Computed values

| Formula | Space group | Method | Result |
|---|---|---|---|
| AgBr6Cl2Pb3 | C2/m | r2SCAN+rVV10 | energy above the ground-state hull 88 meV/atom; cohesive energy 2.89 eV atom⁻¹; electronic DOS g(EF) 0.35 per eV per atom; bare electronic specific heat coefficient γ 10.0 mJ/(mol K²); density 5.42 g cm⁻³; E_form (SOC) -0.821 eV atom⁻¹ |
| Ag2Ca3In | P4/mmm | DFT-r2SCAN | energy above the ground-state hull 22 meV/atom; cohesive energy 2.78 eV atom⁻¹; electronic DOS g(EF) 0.58 per eV per atom; bare electronic specific heat coefficient γ 8.16 mJ/(mol K²); density 4.78 g cm⁻³ |
| InIr2La3Mg3 | P-62m | DFT-r2SCAN | energy above the ground-state hull 65 meV/atom; cohesive energy 4.28 eV atom⁻¹; electronic DOS g(EF) 0.67 per eV per atom; bare electronic specific heat coefficient γ 14.31 mJ/(mol K²); density 7.58 g cm⁻³; E_form (SOC) -0.541 eV atom⁻¹ |
| TmPdGa | Pnma | DFT-r2SCAN | energy above the ground-state hull 0.0 meV/atom; electronic DOS g(EF) 0.51 per eV per atom; bare electronic specific heat coefficient γ 3.60 mJ/(mol K²); density 10.14 g cm⁻³ |
| AlCCrSc2 | P4/mmm | DFT-r2SCAN | energy above the ground-state hull 72 meV/atom; cohesive energy 5.01 eV atom⁻¹; electronic DOS g(EF) 0.28 per eV per atom; bare electronic specific heat coefficient γ 3.25 mJ/(mol K²); density 3.73 g cm⁻³ |
| AlSiZr4 | P4/mcc | DFT-r2SCAN | energy above the ground-state hull 24 meV/atom; cohesive energy 5.76 eV atom⁻¹; electronic DOS g(EF) 0.73 per eV per atom; bare electronic specific heat coefficient γ 10.38 mJ/(mol K²); density 5.76 g cm⁻³ |
| AsLa8S4Se3 | R-3m | r2SCAN+rVV10 | energy above the ground-state hull 5 meV/atom; cohesive energy 5.91 eV atom⁻¹; electronic DOS g(EF) 0.49 per eV per atom; bare electronic specific heat coefficient γ 18.4 mJ/(mol K²); density 6.00 g cm⁻³ |
| AlS5Sr2Zr | Cmc21 | DFT-r2SCAN | energy above the ground-state hull 65 meV/atom; cohesive energy 5.01 eV atom⁻¹; electronic DOS g(EF) 0.25 per eV per atom; bare electronic specific heat coefficient γ 5.40 mJ/(mol K²); density 3.66 g cm⁻³ |
| Hf4In3N3Sc2 | C2/c | DFT-r2SCAN | energy above the ground-state hull 0.0 meV/atom; cohesive energy 5.82 eV atom⁻¹; electronic DOS g(EF) 0.26 per eV per atom; bare electronic specific heat coefficient γ 7.4 mJ/(mol K²); density 9.76 g cm⁻³; E_form (SOC) -1.234 eV atom⁻¹ |
| Ga7La2Ni | I41md | DFT-r2SCAN | energy above the ground-state hull 0.0 meV/atom; cohesive energy 3.90 eV atom⁻¹; electronic DOS g(EF) 0.25 per eV per atom; bare electronic specific heat coefficient γ 5.8 mJ/(mol K²); density 7.04 g cm⁻³ |
| Zr3Ti3NiAs2 | P-62m | DFT-r2SCAN | energy above the ground-state hull 0.0 meV/atom; cohesive energy 5.46 eV atom⁻¹; electronic DOS g(EF) 0.75 per eV per atom; bare electronic specific heat coefficient γ 16.02 mJ/(mol K²); density 6.61 g cm⁻³ |
| AlC2Nb4Sn | P-6m2 | DFT-r2SCAN | energy above the ground-state hull 17 meV/atom; cohesive energy 6.50 eV atom⁻¹; electronic DOS g(EF) 0.45 per eV per atom; bare electronic specific heat coefficient γ 8.48 mJ/(mol K²); density 7.39 g cm⁻³; E_form (SOC) -0.525 eV atom⁻¹ |